formula	space group	theory	theoretical E_gap [eV]
CaAl2Te4	P4/nbm, #125	HSE06	1.99
PbBi2S4	Pnma, #62	vdW-DF3-opt2	1.05